DFT results

OFR2 run on herzenbergite (SnS) finished: volume of the conventional unit cell (8 atoms) = 192.9 Å³, volume per atom = 24.11 Å³
rVV10 run on C₁₂H₁₀Cl₂CdN₂O₄ (No. 2) finished: volume of the conventional unit cell = 339.6 Å³, number of formula units Z = 1
r²SCAN run on Ti₂Pt₉Zn (No. 123) finished: volume of the conventional unit cell (Z = 1) = 179.3 Å³
HSE06+D3(BJ) run on C₁₄N₂H₆SeS (No. 1) finished: volume of the conventional unit cell = 273.2 Å³, number of atoms in the cell = 24, volume per atom = 11.38 Å³
PET-OMAD-S (machine-learned potential) run on VN (No. 194) finished: volume of the conventional unit cell = 66.94 Å³, number of atoms in the cell = 8
r2SCAN+D4 run on LaVON₂ (No. 28) finished: volume of the conventional unit cell = 122.1 Å³, number of atoms in the cell = 10
vdW-DF3-opt2 run on SrMg2In (F-43m) finished: volume of the conventional unit cell (Z = 4) = 429.2 Å³
GGA-PBEsol run on Mn₃HgTe₄ (No. 6) (remark: not the ground state) finished: volume of the conventional unit cell = 250.0 Å³, number of formula units Z = 1
GGA-PBEsol run on La₃FeIn (No. 99) finished: volume of the conventional unit cell (5 atoms) = 139.3 Å³
rigid-ion Morse (force field) run on LiFeTiO₄ (No. 5) finished: volume of the conventional unit cell = 137.5 Å³, number of atoms in the cell = 14
HSE03 run on Y3LiAl3Ge2 (P-62m) finished: volume of the conventional unit cell (9 atoms) = 180.1 Å³
PBE+U run on 6H hexagonal perovskite Ba₃Cr₂MoO₉ finished: volume of the conventional unit cell = 407.7 Å³, number of formula units Z = 2
SOGGA run on ReAlSi (No. 107) finished: volume of the conventional unit cell = 80.18 Å³, number of formula units Z = 2
PET-OMAD-S (machine-learned potential) run on Y₂Sc₂InN₅ (No. 139) finished: volume of the conventional unit cell = 255.6 Å³, number of atoms in the cell = 20
GGA-PBEsol run on AlB₆As₇ (No. 146) finished: volume of the conventional unit cell (hexagonal axes, Z = 3) = 621.4 Å³
revTPSS run on Ti₆N₇ (No. 8) finished: volume of the conventional unit cell (Z = 12) = 1562 Å³
r²SCAN run on NaAuC₂ (No. 123) finished: volume of the conventional unit cell = 72.25 Å³, number of atoms in the cell = 4
r²SCAN run on CoNiAl₂ (No. 123) finished: volume of the conventional unit cell (Z = 1) = 46.64 Å³
GGA-PBEsol run on beta-CuCl finished: volume of the conventional unit cell (Z = 2) = 74.88 Å³
GGA-PBE run on CsCrP₂Se₇ (No. 5) finished: volume of the conventional unit cell (Z = 2) = 699.9 Å³
r²SCAN run on BaTe₂ (No. 140) finished: volume of the conventional unit cell (12 atoms) = 474.2 Å³, volume per atom = 39.52 Å³
PET-OMat-S (machine-learned potential) run on GaAlP2 (P3m1) finished: volume of the conventional unit cell = 83.58 Å³, number of atoms in the cell = 4
MS2 run on GeTe (No. 83) finished: volume of the conventional unit cell (Z = 8) = 499.1 Å³
SevenNet-l3i5+D3(BJ) (machine-learned potential) run on pyrophyllite dehydroxylate (Al₂Si₄O₁₁) finished: volume of the conventional unit cell (Z = 1) = 223.0 Å³, volume per atom = 13.12 Å³
r²SCAN run on Ga2AlP2Sb (P3m1) finished: volume of the conventional unit cell = 138.1 Å³, number of atoms in the cell = 6
r2SCAN+D3 run on NaOH (No. 99) finished: volume of the conventional unit cell (Z = 1) = 30.78 Å³
DFT-LDA run on zinc-blende AlN finished: volume of the conventional unit cell = 81.36 Å³, number of formula units Z = 4
r2SCAN+rVV10 run on β-HfNBr finished: volume of the conventional unit cell (hexagonal axes, 18 atoms) = 329.6 Å³
MACE-MPA-0 (machine-learned potential) run on Sr₂TiRuO₆ (No. 123) finished: volume of the conventional unit cell = 124.5 Å³, number of formula units Z = 1
r2SCAN+rVV10 run on CoFeSe3 (C2/m) finished: volume of the conventional unit cell = 2601 Å³, number of atoms in the cell = 140, volume per atom = 18.58 Å³
PET-OMAD-S (machine-learned potential) run on Na₂SnZrS₄ (No. 10) finished: volume of the conventional unit cell = 171.9 Å³, number of formula units Z = 1
PET-OMat-S (machine-learned potential) run on V₄CrS₄ (No. 87) finished: volume of the conventional unit cell = 251.9 Å³, number of formula units Z = 2, volume per atom = 13.99 Å³